Task: estimate the r2SCAN with HSE06 band edges result for Si on Cu's site in Cu2SiS3 [Cmc21] (remark: further charges may be stable).
Answer: zero phonon line (hole capture at charge -1) 1.55 eV, relaxation energy (hole capture at charge -1) 0.68 eV, mean phonon energy (hole capture at charge -1) 21 meV, classical barrier to nonradiative capture (hole capture at charge -1) 0.28 eV, emission peak if radiative (hole capture at charge -1) 0.87 eV and emission width at 300 K (hole capture at charge -1) 0.45 eV